First-principles data

| formula | symmetry | functional | result |
|---|---|---|---|
| F9 Li2 Pd1 Rb3 | P-3m1 | r²SCAN | electron density of states mass 11 m_e; effective density of conduction states at 300 K 8.6e+20 per cm³; distance to the next conduction band 0.03 eV; hole mass 5.5 m_e; hole density of states mass 8.2 m_e; effective density of valence states at 300 K 5.9e+20 per cm³ |
| Ba3FeSbO7 | I4mm | r2SCAN+U | electron density of states mass 0.81 m_e; effective density of conduction states at 300 K 1.8e+19 per cm³; distance to the next conduction band of its spin 0.96 eV; hole mass 0.98 m_e; hole density of states mass 3.0 m_e; effective density of valence states at 300 K 1.3e+20 per cm³ |
| CaMn2(P2O7)2 | P1 | r2SCAN+U | electron density of states mass 1.7 m_e; effective density of conduction states at 300 K 5.6e+19 per cm³; distance to the next conduction band of its spin 2.68 eV; distance to the conduction bottom of the other spin 0.14 eV; hole mass 5.9 m_e; hole density of states mass 5.0 m_e |
| Ce1 Cu2 Gd1 O2 Se2 | P4mm | r²SCAN | electron density of states mass 1.3 m_e; effective density of conduction states at 300 K 3.8e+19 per cm³; distance to the next conduction band of its spin 0.41 eV; distance to the conduction bottom of the other spin 0.32 eV; hole mass 20 m_e; hole density of states mass 9.2 m_e |